First-principles data

a hydrogen-like model (on r2SCAN+rVV10's band mass) run on Sr2SBr2 (P-3m1), Cl on S's site (remark: a hydrogen-like estimate) finished: HSE06 donor ionization energy = 0.19 eV, deepest defect transition level measured from the nearer of the VBM and CBM (HSE06) = 0.19 eV
DFT-r2SCAN run on melt-quenched amorphous Fe0.66Co0.22B0.12 (remark: a learned potential made the glass; some cells are partly ordered; this method failed its lab check) finished: phononic thermal conductivity kph at 300 K = 0.97 W/(m·K)
r2SCAN+rVV10 run on Ba5AsI5 (C2/m) finished: Fermi-level density of states = 0.44 per eV per atom
DFT-HSE06 run on La4PdO7 (C2/m) finished: calculated E_gap = 2.19 eV
DFT-r2SCAN run on AlIn3S2Se4 (Cm) finished: me* = 0.27 m0
DFT-HSE06 run on HfO8Ti3 (Ia-3) finished: calculated min. direct gap = 4.00 eV, calculated band gap including spin-orbit coupling = 3.91 eV, D_calc = 6.30 g/cm³, formation energy with respect to competing phases = 225 meV atom⁻¹
r2SCAN+rVV10 shifted to the HSE06 gap run on Ba2Se3Zn (Pnma) finished: calculated absorption threshold measured from the band-gap energy = 0.15 eV, direct optical absorption onset E_onset at 10 μm⁻¹ = 3.47 eV, direct absorption coefficient at 589 nm = 0.00 per μm, ideal solar cell efficiency for a 0.5 μm thick absorber with direct absorption only = 7.2 %
r2SCAN+SOC run on CuGa3P2Se2 (P-4m2), electron carriers (remark: The undoped crystal's own electrons and holes change the coefficient by 10 μV/K or more up to 10¹⁸ per cm³ at 900 K, and the second set's often at heavier doping and lower temperature too. Those values hang on the gap, and on giving electrons and holes the same relaxation time. r2SCAN usually makes a gap too narrow. HSE06 gives these bands a gap of 1.53 eV) finished: S (900 K, doping 1e+18 cm⁻³) = -488 μV K⁻¹, S (900 K, doping 1e+19 cm⁻³) = -349 μV K⁻¹, S (900 K, doping 1e+20 cm⁻³) = -192 μV K⁻¹, S (900 K, doping 1e+21 cm⁻³) = -107 μV K⁻¹
r2SCAN+D3(BJ) run on C3H3BrN2O3 (P2_1/m) finished: Voigt–Reuss–Hill shear modulus = 6.34 GPa, aggregate Young's modulus Y (VRH) = 16.14 GPa, ν (Hill average) = 0.273
DFT-r2SCAN run on La3Ni2As2N3 (I4/mmm) finished: calculated E_gap = 0.00 eV
HSE06+D3 run on InSbSe3 (Cmc2_1), ultrathin sheet, 2 layers finished: cleavage energy Ecl = 0.22 J/m^2
optB88-vdW+U+SOC run on F6Mn2Pb (P-31m), spins alternating (0001) planes finished: highest spin magnetic moment among all atomic sites = 4.702 Bohr magnetons, maximum absolute local orbital moment = 0.002 Bohr magnetons
DFT-r2SCAN run on InOF (Fddd) (remark: has imaginary modes) finished: electronic dielectric constant = 3.48, refractive index (RI) = 1.86, birefringence Δn = 0.030, optical reflectivity at photon energies below Eg = 0.091, high-frequency polarizability α∞ = 4.09 Å³ per formula unit, largest ωLO among the polar modes = 594 cm-1
DFT-r2SCAN run on AgLa2Pd2 (P4/mbm) finished: unscreened Drude plasma frequency ħω_p = 3.43 eV, lowest of the three principal unscreened plasma energies = 3.33 eV, lowest volume plasmon energy Ep = 10.75 eV, localized surface plasmon resonance quality factor −ε1/ε2 at 633 nm = 0.24, solar energy absorption of an opaque layer = 43 %, visible transmittance T_vis at a film thickness of 10 nm = 36 %
r2SCAN with HSE06 band edges run on Yb3Ge5/AlGaAs2 (001) contact (remark: this method failed a lab check: a barrier's change between two contacts on one III–V crystal; this method failed a lab check: a barrier's change between two nitrides or other such compounds on Si or Ge) finished: electron injection barrier = 0.59 eV, hole injection barrier = 1.15 eV
HSE06+BSE run on ClO6PtRb (P312) finished: E_opt (first bright exciton) = 2.683 eV
DFT-r2SCAN run on CMgNi3 (Pm-3m) (remark: without LO-TO splitting) finished: highest-frequency Γ mode without LO–TO splitting = 573 cm-1
r2SCAN+rVV10 run on NpPu3Rb3Te8 (R-3m) finished: hull distance = 37 meV atom⁻¹, atomisation energy per atom = 3.94 eV per atom, D_calc = 6.13 g/cm³
r2SCAN+SOC run on BaO2 (C2/c), holes finished: S (600 K, doping 1e+18 cm⁻³) = 847 μV K⁻¹, S (600 K, doping 1e+19 cm⁻³) = 649 μV K⁻¹, S (600 K, doping 1e+20 cm⁻³) = 451 μV K⁻¹, S (600 K, doping 1e+21 cm⁻³) = 257 μV K⁻¹
DFT-r2SCAN run on AsGe2Sc5 (I4/mcm) finished: magnitude of the As quadrupole coupling constant = 14.1 MHz, frequency of the uppermost As NQR line = 7.07 MHz
DFT-r2SCAN run on Al8Ge3Sr14 (R-3), (0001) slab, half a layer of Sr termination above Al finished: tensile surface stress τ averaged over in-plane directions = 0.8 N/m
DFT-r2SCAN run on α-cristobalite silica finished: largest ωLO among the polar modes = 1246 cm-1
r2SCAN+rVV10 run on YRu3Si2 (Cccm) finished: bulk modulus B0 = 196 GPa
DFT-r2SCAN run on Ca2Ga3HfPt4 (P-4m2) finished: unscreened Drude plasma frequency ħω_p = 2.90 eV, lowest of the three principal unscreened plasma energies = 1.96 eV, lowest volume plasmon energy Ep = 13.46 eV, localized surface plasmon resonance quality factor −ε1/ε2 at 633 nm = 0.47, solar energy absorption of an opaque layer = 42 %, visible transmittance T_vis at a film thickness of 10 nm = 32 %